Calculated properties

SevenNet-l3i5+D3(BJ) (machine-learned potential) run on La2PbI2 (P-3m1, no. 164) finished: cell volume = 191.1 Å³, number of formula units Z = 1
HSE06 run on ZnB2O4 (I4/m, no. 87) finished: volume of the conventional unit cell = 138.3 Å³, number of atoms in the cell = 14, volume per atom = 9.882 Å³
PBEsol run on Zr3SiSe (Cmcm, no. 63) finished: conventional cell volume (Z = 4) = 402.8 Å³, volume per atom = 20.14 Å³
r²SCAN+rVV10 run on KHg(CN)2Cl·H2O (Pnma) finished: unit cell volume = 679.6 Å³, number of formula units Z = 4
PBE run on MgTm2Fe2 (P4/mbm, no. 127) finished: volume of the unit cell (Z = 2) = 202.7 Å³
r²SCAN run on Li3SbO4 (I4/mmm, no. 139) finished: volume of the unit cell = 145.1 Å³, number of formula units Z = 2, volume per atom = 9.067 Å³
LDA run on ScLa (P-6m2, no. 187) finished: cell volume V = 54.13 Å³, number of formula units Z = 1
r²SCAN+rVV10 run on Cd2ZnTe2Se (Cmc21, no. 36) finished: cell volume = 721.9 Å³, number of formula units Z = 4